First-principles data

At the r²SCAN level, InScN2 (P4/mmm) (+1.8% shear, axes [001] and [110]) shows a ΔE vs. the undeformed cell of 1.764 meV atom⁻¹ and a shearing stress of 2.537 GPa.
According to PET-OMAD-S (machine-learned potential), Cs2TiCl6 (Fm-3m) (+1.6% biaxial strain in the (001) plane) has a ΔE vs. the undeformed cell of 0.870 meV atom⁻¹ and a mean biaxial stress (tension positive) of 0.285 GPa.
At the PET-MAD-S 1.6 (machine-learned potential) level, L11 CuPt (R-3m) (biaxially strained by +2% in the (0001) plane) shows a ΔE vs. the undeformed cell of 10.88 meV atom⁻¹ and a mean biaxial stress (tension positive) of 6.119 GPa.
At the PET-OMAD-S (machine-learned potential) level, Al3In2N5 (R-3m) (biaxially strained by -1.2% in the (0001) plane) shows a ΔE vs. the undeformed cell of 4.875 meV atom⁻¹ and a mean biaxial stress (tension positive) of -6.702 GPa.